| crystal | symmetry | method | result |
|---|---|---|---|
| SrCa5Te6 | C2/m | B1WC | volume of the conventional unit cell (24 atoms) 772.2 Å³ |
| NbAuSe2 | P63/mmc | PET-OMAD-S (machine-learned potential) | volume of the conventional unit cell 164.3 Å³; number of formula units Z 2 |
| KLiAg2I4 | No. 23 | DFT-r2SCAN | volume of the conventional unit cell 572.4 Å³; number of formula units Z 2 |
| MnHf2TaN5 | No. 63 | DFT-r2SCAN | volume of the conventional unit cell 404.3 Å³; number of atoms in the cell 36 |